compound, symmetry, method, electron effective mass m* [m_0]
C5H12MgN2O9, P-1, r2SCAN+rVV10, 14.00